DFT results

strontium yttrium gold selenide SrYAuSe<sub>3</sub> (C2/m) by r2SCAN+rVV10 -> energy above hull 85 meV/atom, cohesive energy 4.69 eV/atom, density 6.61 g/cm³, formation energy with spin-orbit coupling -1.650 eV/atom
BaMnSi3O9 (P-6c2) by r2SCAN+U -> energy above hull 0.0 meV/atom, density 3.86 g/cm³
thallium silver plutonium chloride TlAgPuCl<sub>6</sub> (P-31c) by r2SCAN+rVV10 -> energy above hull 32 meV/atom, cohesive energy 3.50 eV/atom, density 4.64 g/cm³, formation energy with spin-orbit coupling -1.589 eV/atom
Cs2LiScSb2 (Ibam) by r2SCAN+rVV10 -> energy above hull 0.0 meV/atom, cohesive energy 3.04 eV/atom, density 4.26 g/cm³, formation energy with spin-orbit coupling -0.873 eV/atom
potassium calcium magnesium hydride K<sub>3</sub>CaMg<sub>2</sub>H<sub>9</sub> (P-3m1) by DFT-r2SCAN -> energy above hull 25 meV/atom, cohesive energy 2.33 eV/atom, density 1.68 g/cm³
barium gallium tantalum oxide Ba<sub>2</sub>GaTaO<sub>6</sub> (Fm-3m) by DFT-r2SCAN -> energy above hull 0.0 meV/atom, cohesive energy 6.20 eV/atom, density 7.88 g/cm³, formation energy with spin-orbit coupling -3.012 eV/atom
Na<sub>4</sub>ReO<sub>4</sub>N (I4) by DFT-r2SCAN -> energy above hull 0.0 meV/atom, cohesive energy 4.44 eV/atom, density 4.72 g/cm³, formation energy with spin-orbit coupling -1.630 eV/atom
ordered Sr<sub>0.5</sub>Ca<sub>0.5</sub>ZnF<sub>4</sub> (I-4) by DFT-r2SCAN -> energy above hull 20 meV/atom, cohesive energy 4.55 eV/atom, density 4.21 g/cm³
Mg3Ge6P8 (P4332) by DFT-r2SCAN -> energy above hull 34 meV/atom, cohesive energy 3.54 eV/atom, density 3.32 g/cm³
Pd<sub>2</sub>Br<sub>6</sub>Cl (C2/c) by r2SCAN+rVV10 -> energy above hull 87 meV/atom, cohesive energy 2.39 eV/atom, density 4.86 g/cm³
C<sub>3</sub>H<sub>3</sub>O<sub>3</sub>N<sub>3</sub> (C2/c) by r2SCAN+rVV10 -> energy above hull 0.0 meV/atom, cohesive energy 5.13 eV/atom, density 1.88 g/cm³
ZnSeO4 (I-4) by DFT-r2SCAN -> energy above hull 27 meV/atom, cohesive energy 3.57 eV/atom, density 3.45 g/cm³